DFT results

Formula; Symmetry; Method; Result
CsCl-type RhIn; -; PBEsol; "unit cell volume 32.43 Å³; number of atoms in the cell 2; volume per atom 16.22 Å³"
Eu(OH)₂; Pnma; PBE; unit cell volume (Z = 4) 238.4 Å³
TiBi₂; Pnma; r2SCAN; "cell volume (Z = 4) 298.1 Å³; volume per atom 24.84 Å³"
MgCd₂ZnTe₄; R3m; SevenNet-l3i5+D3(BJ) (machine-learned potential); "volume of the unit cell (hexagonal axes) 782.8 Å³; number of atoms in the cell 24; volume per atom 32.62 Å³"
HfV₂C₂; Immm; PBEsol; "unit-cell volume 118.1 Å³; number of formula units Z 2"
Sr2CuPBi; P21/m; r2SCAN; unit cell volume (10 atoms) 299.2 Å³
AlBN₂; P6̄m2; PBE+D3(BJ); "cell volume 52.52 Å³; number of atoms in the cell 4"
Mg₂HgZn₂O₅; R3m; PBE; "conventional cell volume (hexagonal axes) 399.0 Å³; number of formula units Z 3"
BaMg₅Sb₄; P3̄m1; HSEsol; "cell volume 285.2 Å³; number of atoms in the cell 10"
TiSi2-type TiGe₂; -; SOGGA; "unit cell volume (Z = 8) 367.2 Å³; volume per atom 15.30 Å³"
GaAl₃As₄; Pmm2; r2SCAN+D4; "cell volume 181.0 Å³; number of formula units Z 1; volume per atom 22.62 Å³"
CeCrZrO6; P42nm; r2SCAN+U; "unit-cell volume 225.7 Å³; number of formula units Z 2"